## calcium magnesium nitride (P-3m1)
DFT-r2SCAN results
D_calc: 2.97 g/cm3
energy relative to the most stable decomposition products: -48 meV atom⁻¹
atomization energy per atom: 4.00 eV per atom

## titanium vanadium carbide (TiVC2) (I41/amd)
DFT-r2SCAN results
D_calc: 5.38 g/cm3
energy relative to the most stable decomposition products: 38 meV atom⁻¹
atomization energy per atom: 6.90 eV per atom
electronic density of states at the Fermi level N(EF): 0.31 per eV per atom

## lead iron oxide (Pb4Fe3O8) (Amm2)
r²SCAN+U results
D_calc: 8.20 g/cm3

## sodium bismuth scandium fluoride (Na2Bi2Sc3F17) (P-1)
r²SCAN+rVV10 results
D_calc: 4.22 g/cm3
energy relative to the most stable decomposition products: 65 meV atom⁻¹
atomization energy per atom: 4.95 eV per atom

## lithium trichlorostannate (R-3)
DFT-PBE results
D_calc: 2.92 g/cm3
energy relative to the most stable decomposition products: 44 meV atom⁻¹
atomization energy per atom: 3.15 eV per atom

## intermetallic TaPtGa (F-43m)
DFT-r2SCAN results
D_calc: 13.58 g/cm3
energy relative to the most stable decomposition products: -92 meV atom⁻¹
atomization energy per atom: 6.18 eV per atom

## TaNbSe2S4 (P21/m)
r²SCAN+rVV10 results
D_calc: 5.91 g/cm3
energy relative to the most stable decomposition products: 41 meV atom⁻¹
atomization energy per atom: 4.98 eV per atom
electronic density of states at the Fermi level N(EF): 0.35 per eV per atom

## intermetallic RaPdTl (P-62m)
DFT-r2SCAN results
D_calc: 10.00 g/cm3
energy relative to the most stable decomposition products: 20 meV atom⁻¹
atomization energy per atom: 3.00 eV per atom
electronic density of states at the Fermi level N(EF): 0.58 per eV per atom

## intermetallic BaAuGa (P63/mmc)
DFT-r2SCAN results
D_calc: 7.86 g/cm3
atomization energy per atom: 3.42 eV per atom
electronic density of states at the Fermi level N(EF): 0.86 per eV per atom

## Eu2InAlS5 (Cm)
r²SCAN+rVV10 results
D_calc: 4.60 g/cm3
energy relative to the most stable decomposition products: 60 meV atom⁻¹
atomization energy per atom: 4.59 eV per atom
electronic density of states at the Fermi level N(EF): 0.16 per eV per atom

## francium rubidium mercury fluoride (Fr2RbHgF5) (Pmc21)
DFT-r2SCAN results
D_calc: 6.38 g/cm3
energy relative to the most stable decomposition products: 32 meV atom⁻¹

## lithium copper arsenide (Li3Cu2As2) (R-3m)
DFT-r2SCAN results
D_calc: 4.58 g/cm3
atomization energy per atom: 3.10 eV per atom
electronic density of states at the Fermi level N(EF): 0.41 per eV per atom

## intermetallic Y2In3Sn3 (Pmmm)
DFT-r2SCAN results
D_calc: 7.21 g/cm3
energy relative to the most stable decomposition products: 26 meV atom⁻¹
atomization energy per atom: 3.63 eV per atom
electronic density of states at the Fermi level N(EF): 0.43 per eV per atom

## Pb2OS (P21/m)
r²SCAN+rVV10 results
D_calc: 8.38 g/cm3
energy relative to the most stable decomposition products: 71 meV atom⁻¹
atomization energy per atom: 3.93 eV per atom

## CsAgCrTe2 (Cccm)
r²SCAN+rVV10 results
D_calc: 5.80 g/cm3
atomization energy per atom: 3.15 eV per atom

## lithium titanium chloride (Li3TiCl6) (C2/m)
r²SCAN+U+rVV10 results
D_calc: 2.37 g/cm3
energy relative to the most stable decomposition products: 3 meV atom⁻¹

## lithium manganese dioxide (P21/c)
r²SCAN+U results
D_calc: 4.36 g/cm3
energy relative to the most stable decomposition products: -37 meV atom⁻¹
lab value: LiMnO2 (orthorhombic, Pmmn): density 4.2 g/cm³

## germanium(IV) oxide (I41/amd)
DFT-PBEsol results
D_calc: 5.508 g/cm3
average nearest-neighbor distance: 1.878 Å
cell length a: 3.722 Å
cell length c: 9.107 Å
minimum Ge–neighbor distance d_min: 1.878 Å
lab value: GeO2 (α, tetragonal, P42/mnm): density 6.239 g/cm³ (293 K)

## gold dichloride (C2/c), spin polarisation off
r²SCAN+D4 results
D_calc: 5.38 g/cm3
lab value: AuCl2 (phase not stated): density 5.1 g/cm³ (288 to 298 K)

## anticotunnite dimagnesium silicide
LAK results
D_calc: 2.21 g/cm3
energy relative to the most stable decomposition products: 110 meV atom⁻¹
electronic density of states at the Fermi level N(EF): 0.09 per eV per atom
lab value: Mg2Si (phase not stated): density 2 g/cm³ (293 K, approximate value, cubic crystals)

## LuOBr (P4/nmm)
DFT-r2SCAN results
D_calc: 7.38 g/cm3
atomization energy per atom: 5.97 eV per atom

## samarium ditelluride (I4/mmm)
DFT-PBE results
D_calc: 7.36 g/cm3
energy relative to the most stable decomposition products: 46 meV atom⁻¹
electronic density of states at the Fermi level N(EF): 0.20 per eV per atom

## Hg2MoO4·H2O (C2/c)
r²SCAN+rVV10 results
D_calc: 6.48 g/cm3
energy relative to the most stable decomposition products: 41 meV atom⁻¹
atomization energy per atom: 3.90 eV per atom

## chromium antimonate (I41md)
DFT-r2SCAN results
D_calc: 6.09 g/cm3
energy relative to the most stable decomposition products: -113 meV atom⁻¹
atomization energy per atom: 4.85 eV per atom